1. Sn2SSe in R-3m: PBE cell volume V (hexagonal axes) 316.7 Å³, number of atoms in the cell 12
2. YTaN2 in Pnma: r2SCAN cell volume V (Z = 4) 200.6 Å³
3. Ir2TiAl in P4/mmm: r2SCAN unit-cell volume (4 atoms) 57.08 Å³, volume per atom 14.27 Å³
4. shandite-type Co3InSnS2: PBEsol volume of the unit cell (hexagonal axes, Z = 3) 318.8 Å³, volume per atom 15.18 Å³
5. UNpMnFe in F-43m: r2SCAN unit cell volume 261.0 Å³, number of atoms in the cell 16, volume per atom 16.31 Å³
6. AlMoCl6 in R-3: r2SCAN+U+rVV10 unit cell volume (hexagonal axes, 48 atoms) 1106 Å³
7. GdNiBC in P4/nmm: r2SCAN volume of the conventional unit cell 98.48 Å³, number of atoms in the cell 8
8. thiospinel Ni2CoS4 in Fd-3m: r2SCAN unit cell volume (56 atoms) 858.5 Å³, volume per atom 15.33 Å³